Computed values

r2SCAN gives Ba4 Co1 O5 (P4/nmm, #129) a density of 6.08 g/cm³, an energy above competing phases of 41 meV/atom and a cohesive energy of 5.15 eV/atom.

r2SCAN predicts that ZnSe incorporating 25% ZnS and 10^15.3 lithium atoms per cm³, grown at 1000 °C with anion share 0.83 under a hydrogen pressure of 10^−1 bar and subsequently heat-treated at 500 °C (remark: hydrogen from H2 or its compound with the anion, whichever gives it the lower chemical potential; in holes, at the solubility limit) has a log10 of the doping limit per cm³ of 19.69.

PBEsol gives CsCl-type SiRu (Pm-3m, #221) a resistivity at 300 K of 4.4 μΩ cm.

r2SCAN+rVV10 gives Be1 Na1 P1 (P2₁3, #198) a magnetic moment of 0.00 μB/atom.

r2SCAN+rVV10 gives Bi1 Br6 In1 Rb2 (I4/m, #87) a magnetic moment of 0.00 μB/atom.

PBE gives LiZn2AlS4 (Pmn21) a formation energy of -1.05 eV/atom.

PBE gives B1 scandium monoselenide (remark: without LO-TO splitting) a highest zone-center phonon of 229 cm-1.

r2SCAN+rVV10 gives NaNi3O6 (Cm) a computed least direct gap of 0.58 eV.